formula	symmetry	case	functional	remark	result
Ba2Si3O8	P21/c	holes	r²SCAN with spin–orbit coupling	The holes are so heavy that they may hop rather than move in bands, which the calculation assumes	Seebeck coefficient at 600 K (doping 1e+18 per cm³) 795 μV/K; Seebeck coefficient at 600 K (doping 1e+19 per cm³) 597 μV/K; Seebeck coefficient at 600 K (doping 1e+20 per cm³) 398 μV/K; Seebeck coefficient at 600 K (doping 1e+21 per cm³) 203 μV/K
Ba4CuZn	P4/mmm, #123	on the lattice of Ba4AgZn	GGA-PBEsol	-	resistivity from phonons at 300 K (in the basal plane) 62.31 μΩ cm; resistivity from phonons at 300 K (along c) 92.49 μΩ cm; electron-phonon coupling constant λ 0.614; electrons' mean free path at 300 K 2.982 nm
C8H10Br2MnN4O2	C2/c, #15	-	r²SCAN with spin–orbit coupling	-	magnetic anisotropy constant 0.095 MJ/m³; magnetic anisotropy energy 0.18 meV per magnetic atom
Rb2Li4BiSb	Pmm2	-	r²SCAN with spin–orbit coupling	-	valence spin splitting 0.00 meV; conduction spin splitting 0.00 meV; conduction spin splitting coefficient α 0.14 eV Å
NaHgAs (1 0 0) surface	Pnma, #62	-	r²SCAN	-	work function 2.8 eV
Cu2MoBr6	R-3, #148	-2.4% biaxial strain in the (0001) plane	optB86b-vdW	-	theoretical band gap 0.0 eV
hexagonal La2O3	P-3m1	+3.6% shear strain between [1-100] and [0001]	r²SCAN	-	lowest optical phonon at the zone centre (negative if imaginary) 101.8 cm⁻¹; mean lattice thermal conductivity at 300 K 3.741 W/(m K); lattice thermal conductivity across the c axis at 300 K 3.787 W/(m K); lattice thermal conductivity along the c axis at 300 K 3.649 W/(m K); mean lattice thermal conductivity at 300 K with a single isotope of each element 3.742 W/(m K)
CaSeO3 (calcium selenite)	P2_1/c, #14	CB electrons	HSE06 with spin–orbit coupling	-	highest power factor over relaxation time (300 K) 8.2 ×10¹⁰ W/(m K² s); highest power factor over relaxation time (600 K) 20 ×10¹⁰ W/(m K² s); highest power factor over relaxation time (900 K) 28 ×10¹⁰ W/(m K² s)